Simulation summary

Crystal & Space group & System & Method & Result \\
\hline
(H3O)CoF3 & R3c & - & r²SCAN & ρ$_{calc}$ 3.42 g/cm3; decomposition energy ΔE$_{d}$ (compound minus competing phases) 30 meV/atom; cohesive energy E$_{c}$ 3.80 eV/atom \\
AlPS$_{4}$ & I-4 & - & the Bethe-Salpeter equation (on r2SCAN's bands) & BSE binding energy of the lowest singlet exciton 0.504 eV; first bright exciton energy above S$_{1}$ 297 meV; total oscillator strength per unit volume of the lowest-energy bright exciton 0.18 per nm³; oscillator strength of the first bright exciton along its strongest polarization direction 0.5 per nm³; singlet–triplet exchange splitting of the lowest exciton 272.2 meV \\
LiSb & P4/mmm & - & r²SCAN & minimum plasma frequency over polarization directions 4.57 eV; solar absorptance of a flat surface 23 %; −Re(ε)/Im(ε) at a wavelength of 555 nm 7.53; reflectivity at 555 nm 68 %; reflectance contrast between polarisations at 555 nm 83 points \\
MoW & P4/mmm & - & PBE & volume per atom 16 Å3/atom \\
CrCl$_{2}$F & Immm & - & r2SCAN+U & total magnetic moment per atom 0.0 μB/atom \\
BeSi4As2 & I41/amd & - & r²SCAN & total magnetic moment per atom 0.0 μB/atom \\
Zr$_{11}$Te$_{8}$ & P2/m & (001) surface plane & r2SCAN+rVV10 & surface energy 1.1 J/m² \\
Tc$_{4}$LaCaSi$_{4}$ & P4/mmm & - & r2SCAN, at 300 K with vibrations & mean atomic volume at room temperature (r²SCAN, lattice vibrations included) 18.03 Å3/atom \\
K$_{3}$AcBr$_{6}$ & C2/m & - & r2SCAN0 & calculated bandgap 6.8 eV \\
Y5O4F7 & Aem2 & - & r2SCAN0 & ΔH$_{f}$ -4.4 eV/atom \\
CaPbS$_{2}$ & P4/mmm & - & PBEsol & G$_{H}$ 34.14 GPa; polycrystalline Young's modulus (Hill) 86.28 GPa; ω$_{max}$(Γ) of the simulation cell 199.8 cm^-1; ν$_{VRH}$ 0.264; longitudinal sound velocity v$_{l}$ (polycrystalline) 4.464 km s⁻¹; polycrystalline transverse sound velocity 2.529 km s⁻¹ \\
Rb$_{2}$AuRhBr$_{6}$ & Fm-3m & - & HSEsol & ΔH$_{f}$ -1.0 eV/atom \\
Ba$_{4}$Pd$_{3}$P$_{5}$ & R3 & - & r²SCAN & total magnetic moment per atom 0.0 μB/atom \\
RaPbF$_{4}$ & Cm & - & HSE06 & calculated minimum direct band gap 6.31 eV; calculated band-gap energy (incl. SOC) 5.61 eV; ρ$_{calc}$ 7.07 g/cm3; decomposition energy ΔE$_{d}$ (compound minus competing phases) 15 meV/atom \\
CaFe$_{2}$O$_{4}$ & C222$_{1}$ & - & r2SCAN+U & total magnetic moment per atom 0.0 μB/atom \\
Ti$_{4}$Co$_{2}$Ga$_{16}$H & I4mm & no spin & r²SCAN & ρ$_{calc}$ 7.07 g/cm3; cohesive energy E$_{c}$ 3.57 eV/atom; N(E$_{F}$) 0.343 per eV per atom \\